Simulation summary

DFT (PBEsol) predicts that Cu3Au-type Pd3Sn has a reflectance R at λ = 589 nm of 68.34 %, a 589 nm refractive index of 3.370, an Im(ñ) at 589 nm of 4.845 and an Im(ñ) at 193 nm of 1.809.